First-principles data

We ran r2SCAN meta-GGA on Cu2MgMnS4 (I-42m) and found that its highest S NQR frequency is 3.42 MHz.

When CaAg6O8 (Fm-3m) is calculated with r2SCAN meta-GGA, the highest O NQR frequency is 2.71 MHz.

When Li2TlSbCl6 (R-3) is calculated with r2SCAN+rVV10, the highest Sb NQR frequency is 6.13 MHz, the electric field gradient Vzz at Cl is 9.10 ×10²¹ V/m², the asymmetry parameter of the electric field gradient at Cl is 0.17, the Cl quadrupolar coupling constant CQ (absolute value) is 18.0 MHz and the highest Cl NQR frequency is 9.03 MHz.

We ran r2SCAN meta-GGA on K2AcIO6 (Fm-3m) and found that its highest O NQR frequency is 2.57 MHz.

When Co2Rh4Ir3 (C2/m) is calculated with r2SCAN meta-GGA, the highest Co NQR frequency is 3.20 MHz.

When LaEuCoH6 (F-43m) is calculated with r2SCAN meta-GGA, the highest H NQR frequency is 0.020 MHz.

We ran r2SCAN meta-GGA on Yb2ScNbO6 (Fm-3m) and found that its highest O NQR frequency is 0.461 MHz.

When Cs2LiTbCl6 (Fm-3m) is calculated with r2SCAN+rVV10, the highest Cl NQR frequency is 3.90 MHz.

When SrMgGa2Al2 (P-3m1) is calculated with r2SCAN meta-GGA, the highest Al NQR frequency is 1.64 MHz.